Task: estimate the SevenNet-0 (machine-learned potential) result for W3CoNiAl3 [P-62c].
Answer: unit cell volume 232.4 Å³, number of formula units Z 2 and volume per atom 14.53 Å³

Q: What does PBE give for In4AlGa3N8 [Pm]?
A: The conventional cell volume is 218.9 Å³ and the number of atoms in the cell is 16.